Calculations on rhombohedral Ra3CeInS6 in R-3c with r2SCAN+rVV10 yield an absolute local spin moment on Ce including SOC of 0.98 μB. With r2SCAN+U, we obtain for Na2TlCrF8 in Cmmm an absolute local spin moment on Cr including SOC of 2.37 μB. Calculations on monoclinic TiNb2Te6 in C2/m with r2SCAN+rVV10 yield an absolute local spin moment on Nb including SOC of 0.48 μB and a total spin moment (SOC included) of 1.37 μB per formula unit. Calculations on trigonal CaBiIrO6 in P-31c with r2SCAN meta-GGA yield an absolute local spin moment on Ir including SOC of 0.62 μB. With r2SCAN meta-GGA, we obtain for trigonal Y2CmN3 in P-3m1 an absolute local spin moment on curium including SOC of 6.27 μB and a total spin moment (SOC included) of 6.82 μB per formula unit. Calculations on triclinic VSb4O12 in P1 with r2SCAN+U yield an absolute local spin moment on V including SOC of 0.78 μB and a total spin moment (SOC included) of 1.00 μB per formula unit. Calculations on AgIrF7 in Pnma with r2SCAN meta-GGA yield an absolute local spin moment on Ag including SOC of 0.33 μB and an absolute local spin moment on Ir including SOC of 0.83 μB. Calculations on rhombohedral Sr3PuO6 in R-3 with r2SCAN+U yield an absolute local spin moment on Pu including SOC of 1.99 μB and a total spin moment (SOC included) of 1.91 μB per formula unit.